{"compound": "AlHf3Mn4", "space_group": "No. 166", "method": "r2SCAN", "cell volume V (hexagonal axes, 24 atoms) [Å³]": 381.4}
{"compound": "CsHP", "space_group": "No. 12", "method": "PBEsol", "unit cell volume [Å³]": 307.8, "number of atoms in the cell": 12}
{"compound": "ordered Cd0.5Zn0.5Se", "space_group": "No. 160", "method": "PBE", "volume of the conventional unit cell (hexagonal axes, 12 atoms) [Å³]": 320.3}
{"compound": "MgGa2Te4", "space_group": "C2", "method": "HSE06", "cell volume (14 atoms) [Å³]": 455.8, "volume per atom [Å³]": 32.56}
{"compound": "CuHfRhSn", "space_group": "No. 216", "method": "PBEsol", "unit-cell volume (Z = 4) [Å³]": 259.7}
{"compound": "ZrS2", "space_group": "Fm-3m", "method": "WC", "unit cell volume (12 atoms) [Å³]": 237.7}
{"compound": "Mg3S5Zn2", "space_group": "No. 139", "method": "PBEsol", "unit cell volume [Å³]": 335.2, "number of formula units Z": 2}
{"compound": "SrCa2Au3", "space_group": "P4/mmm", "method": "r2SCAN", "conventional cell volume (6 atoms) [Å³]": 148.6}